{"compound": "cubic Ta3VMn4Co8", "space_group": "#221", "system": "(111) biaxial strain, ε∥ = +1.5%, ε⊥ = 0", "method": "DFT-PBEsol", "net spin moment [Bohr magnetons per atom]": 1.45}
{"compound": "(101) D023 ZrAl3 surface", "space_group": "#139", "system": "terminated by a half layer of Al over Al, Al, Al and Zr and, on the other side, terminated by a half layer of Al over Al and Zr", "method": "DFT (r2SCAN)", "mean surface energy γ [J/m²]": 1.80, "azimuthally averaged mean surface stress (tensile > 0) [N/m]": 1.1}
{"compound": "LaMg2NbN4", "space_group": "Pmn21", "system": "O on N's site, site 4b at 0.22 0.66 0.61", "method": "r2SCAN with HSE06 band edges", "remark": "further charges may be stable", "zero-phonon transition energy for hole capture by the q = 0 defect [eV]": 2.97, "relaxation energy E_rel (hole capture, initial charge 0) [eV]": 0.79, "average phonon energy for hole capture in charge state 0 [meV]": 57, "lower-bound estimate of the Huang–Rhys parameter S for hole trapping in charge state 0": 13.9, "classical activation barrier to radiationless hole capture at a centre of charge 0 [eV]": 1.51, "peak photon energy emitted if hole capture by the 0 charge state is radiative [eV]": 2.18}
{"compound": "AgMg2AlTe4", "space_group": "I-42m", "system": "F on Te's site", "method": "r2SCAN+rVV10 with HSE06 band edges", "transition level ε(+/-) measured from the VBM [eV]": 1.40, "transition level ε(+/-) measured down from the CBM [eV]": 1.27}
{"compound": "monoclinic Ca2MnTaO6", "space_group": "#14", "method": "r2SCAN+U", "m*h,b [m₀]": 0.61, "hole effective mass along the a axis [m₀]": 0.67}
{"compound": "trigonal LiTlPbF6", "space_group": "#149", "method": "DFT (r2SCAN)", "energy above the ground-state hull [meV per atom]": 51, "cohesive energy of the solid [eV/atom]": 3.74, "density ρ [g/cm3]": 6.41, "heat of formation with spin-orbit effects included [eV/atom]": -2.375}
{"compound": "Zr2CrN", "space_group": "R-3m", "method": "hybrid DFT (HSE06)", "heat of formation [eV/atom]": -0.77}
{"compound": "orthorhombic Zr2Rh5As", "space_group": "#55", "method": "DFT (r2SCAN)", "average Zr Bader charge [e]": 1.75, "average Rh Bader charge [e]": -0.67, "average As Bader charge [e]": -0.17}
{"compound": "EuTl3", "space_group": "Pm-3m", "system": "151Eu Mössbauer spectrum", "method": "DFT (r2SCAN)", "isomer shift at Eu nuclei (EuF3 standard) [mm/s]": -9.9, "Eu quadrupole interaction eQV_zz [mm/s]": 0.00}
{"compound": "monoclinic LiAgPuS3", "space_group": "#11", "method": "DFT (r2SCAN)", "b-axis electron effective mass [m₀]": 6.4, "a-axis electron effective mass [m₀]": 36}
{"compound": "monoclinic AgVF6", "space_group": "#12", "method": "DFT (r2SCAN)", "Vzz(Ag) [×10²¹ V/m²]": 3.75, "silver electric field gradient (EFG) asymmetry parameter": 0.32, "Vzz(V) [×10²¹ V/m²]": -0.97, "vanadium electric field gradient (EFG) asymmetry parameter": 0.54, "magnitude of the V quadrupole coupling constant [MHz]": 1.23, "highest-frequency V NQR line [MHz]": 0.255}
{"compound": "orthorhombic Sc3BBi", "space_group": "#65", "method": "DFT (r2SCAN)", "net spin moment [Bohr magnetons per atom]": 0.12}
{"compound": "trigonal LaZrSbO6", "space_group": "#149", "method": "r2SCANh", "volume per atom [A^3/atom]": 14.4}
{"compound": "anhydrite (CaSO4)", "space_group": "#63", "method": "r2SCAN for the defects, against the other code's G0W0 band edges", "p-type doping limit above the G0W0 VBM [eV]": 1.71, "n-type doping limit below the G0W0 CBM [eV]": 2.90}
{"compound": "Rb2AuTaS4", "space_group": "Fddd", "method": "r2SCAN+rVV10", "DOS-weighted average of E − E_VBM over occupied S 3p states [eV]": -2.75}
{"compound": "monoclinic SnHCl3", "space_group": "#14", "method": "r2SCAN+rVV10", "Vzz(Sn) [×10²¹ V/m²]": -13.2, "tin electric field gradient (EFG) asymmetry parameter": 0.23, "Vzz(H) [×10²¹ V/m²]": 2.23, "hydrogen electric field gradient (EFG) asymmetry parameter": 0.01, "magnitude of the H quadrupole coupling constant [MHz]": 0.154, "highest-frequency H NQR line [MHz]": 0.116}
{"compound": "orthorhombic Nb6Cr2Sn", "space_group": "#44", "system": "(001)-plane biaxial strain: +1.5%", "method": "DFT (LDA)", "density of electronic states g(E) within roughly 0.2 eV on either side of the Fermi level [states/eV per atom]": 1.070}
{"compound": "rhombohedral Pt2Hf8N7", "space_group": "#160", "method": "DFT (r2SCAN)", "net spin moment [Bohr magnetons per atom]": 0.00}
{"compound": "Zn2SnO4", "space_group": "P4122", "system": "O vacancy, site 8d at 0.01 0.26 0.76", "method": "r2SCAN with HSE06 band edges", "remark": "further charges may be stable", "zero-phonon transition energy for hole capture by the q = +1 defect [eV]": 2.26, "relaxation energy E_rel (hole capture, initial charge +1) [eV]": 1.11, "average phonon energy for hole capture in charge state +1 [meV]": 42, "lower-bound estimate of the Huang–Rhys parameter S for hole trapping in charge state +1": 26.4, "classical activation barrier to radiationless hole capture at a centre of charge +1 [eV]": 0.29, "peak photon energy emitted if hole capture by the +1 charge state is radiative [eV]": 1.14}
{"compound": "Li3TlTiS4", "space_group": "P-43m", "system": "Al on Ti's site", "method": "r2SCAN+rVV10 with HSE06 band edges", "remark": "further charges may be stable", "zero-phonon transition energy for electron capture by the q = 0 defect [eV]": 2.36, "lattice relaxation energy for electron capture by the 0 charge state [eV]": 0.79, "average phonon energy ⟨ħω⟩ for electron trapping at a defect of charge 0 [meV]": 34, "lower bound on the Huang–Rhys factor S for electron capture in charge state 0": 23.5, "configuration-coordinate crossing-point barrier for electron capture by the 0 charge state [eV]": 0.77, "Eem (radiative e⁻ capture, initial charge 0) [eV]": 1.57}
{"compound": "tetragonal K3AuO2", "space_group": "#136", "method": "DFT (r2SCAN)", "energy above the ground-state hull [meV per atom]": 12, "cohesive energy of the solid [eV/atom]": 3.10, "density ρ [g/cm3]": 4.30, "heat of formation with spin-orbit effects included [eV/atom]": -1.153}
{"compound": "amorphous Al55Si32Ti13 oxide", "method": "r2SCAN+rVV10", "remark": "a learned potential made the glass", "density ρ [g/cm3]": 2.904, "Young's modulus E [GPa]": 106.081, "average cation coordination number": 4.434, "mean bond length ⟨d⟩ [Å]": 1.766, "formation energy relative to the pure elements [eV/atom]": -3.108}
{"compound": "tetragonal Rh2Pt6Sn", "space_group": "#136", "method": "DFT (r2SCAN)", "Rh 4d electron count per atom (filled states)": 8.3, "DOS-weighted average of E − EF over occupied Rh 4d states [eV]": -2.46, "Pt 5d electron count per atom (filled states)": 8.9, "DOS-weighted average of E − EF over occupied Pt 5d states [eV]": -3.48, "Sn 5s electron count per atom (filled states)": 1.3, "DOS-weighted average of E − EF over occupied Sn 5s states [eV]": -9.06}
{"compound": "rhombohedral BaTiF6", "space_group": "#166", "system": "aluminum incorporated on the titanium sublattice (Al_Ti)", "method": "r2SCAN with HSE06 band edges", "remark": "further charges may be stable", "full width at half maximum of the emission band at 300 K for electron capture at charge 0 [eV]": 0.99}